CaIrB (P-6m2) by r²SCAN+rVV10 → unit cell volume (Z = 1) 50.17 Å³, volume per atom 16.72 Å³
gold indium fluoride AuInF₄ (Cmmm, #65) by r²SCAN+D3(BJ) → unit cell volume 201.0 Å³, number of atoms in the cell 12, volume per atom 16.75 Å³
europium platinum arsenide EuPt₃As (P4/nmm, #129) by PBE+U → unit cell volume 196.2 Å³, number of formula units Z 2, volume per atom 19.62 Å³
K6H2I3Br (C2/m) by r²SCAN+rVV10 → unit cell volume 842.4 Å³, number of formula units Z 2, volume per atom 35.10 Å³